Computed values

rhombohedral Co₃NiZr₂ (R3̄m)
functional: rVV10
conventional cell volume (hexagonal axes, Z = 3): 251.6 Å³

vacancy-ordered double perovskite Cs2SnCl6 (Fm-3m)
functional: DFT-r2SCAN
volume of the unit cell (36 atoms): 1143 Å³

CuNi2O3 (I4/mmm)
functional: DFT-PBE
unit cell volume: 113.3 Å³
number of atoms in the cell: 12

orthorhombic GeSc₂SiTi₂ (Imma)
functional: vdW-DF3-opt2
unit cell volume (24 atoms): 430.9 Å³

orthorhombic AsCs₄Hg₂Sb (Amm2)
functional: PET-OMat-S (machine-learned potential)
volume of the unit cell: 747.6 Å³
number of formula units Z: 2

orthorhombic Si₄Ta₂TiZr (Pmm2)
functional: MACE-MPA-0 (machine-learned potential)
unit cell volume: 128.2 Å³
number of formula units Z: 1
volume per atom: 16.02 Å³

SnPb3Se4 (Pm-3m)
functional: DFT-r2SCAN
cell volume: 231.7 Å³
number of atoms in the cell: 8

triclinic BiP₂S₂Sb (P1)
functional: HSE06+D3
unit cell volume: 163.7 Å³
number of formula units Z: 1